DFT results

rhombohedral lithium scandium indium sulfide (LiSc2InS4) (R-3m, rhombohedral) / r²SCAN / cell volume (hexagonal axes): 486.0 Å³ / number of atoms in the cell: 24
Bi2S (P-3m1) / r2SCAN+D4 / cell volume (9 atoms): 271.8 Å³
RbK3Zn2Se4 (Cm) / r²SCAN / cell volume: 603.9 Å³ / number of formula units Z: 2 / volume per atom: 30.20 Å³
tetragonal barium gold silver germanide (BaAuAgGe2) (I-4m2, tetragonal) / PBEsol / cell volume (Z = 2): 220.7 Å³
orthorhombic calcium bismuth sulfide (CaBi2S4) (Cmcm, orthorhombic) / PET-OMat-S (machine-learned potential) / cell volume: 718.7 Å³ / number of atoms in the cell: 28
trigonal BAl7N8 (P3m1, trigonal) / PET-OMAD-S (machine-learned potential) / cell volume: 158.9 Å³ / number of formula units Z: 1 / volume per atom: 9.934 Å³
monoclinic benzenesulfonamide (Pc, monoclinic) / r2SCAN+rVV10 / cell volume: 324.7 Å³ / number of formula units Z: 2 / volume per atom: 9.550 Å³
tetragonal Ag-In compound AgIn (P4/mmm, tetragonal) / revPBE+D3(BJ) / cell volume: 39.23 Å³ / number of atoms in the cell: 2 / volume per atom: 19.62 Å³
monoclinic ZnY2GeO6 (C2, monoclinic) / r²SCAN / cell volume (Z = 16): 1966 Å³
Ba3Cr2MoO9 (P63/mmc) / r²SCAN / cell volume (Z = 2): 391.8 Å³
Lu2PtHg (Fm-3m) / r²SCAN / cell volume (16 atoms): 344.2 Å³
rhombohedral sodium strontium osmium oxide (NaSr3OsO6) (R-3c, rhombohedral) / r²SCAN / cell volume (hexagonal axes, 66 atoms): 933.2 Å³
TaSiC2 (P63mc) / PW91 / cell volume: 99.81 Å³ / number of atoms in the cell: 8
hexagonal copper gallium iridium oxide (Cu3Ga2IrO6) (P6_3/mcm, hexagonal) / r²SCAN / cell volume (Z = 2): 271.4 Å³
NaB2AsO6 (P-31c) / r²SCAN / cell volume (20 atoms): 196.6 Å³
cubic lithium fluoride (Fm-3m, cubic) / SevenNet-l3i5 (machine-learned potential) / cell volume: 68.17 Å³ / number of atoms in the cell: 8